First-principles data

[r²SCAN] tetragonal Rh2HfSc [P4/mmm]: C11 = 169 GPa, C12 = 158 GPa, C13 = 159 GPa, C33 = 161 GPa, C44 = 59.3 GPa, C66 = 58.2 GPa
[HSE] tetragonal Sr3O5C [I4/mcm], sulfur replacing oxygen (S_O), site 16l at 0.12 0.62 0.33: triple donor level (2+/3+) above Ev = 0.51 eV, triple donor level (2+/3+) below Ec = 6.07 eV, transition level (0/2+) above Ev = 1.89 eV, transition level (0/2+) below Ec = 4.69 eV, transition level (2-/0) above Ev = 5.39 eV, transition level (2-/0) below Ec = 1.19 eV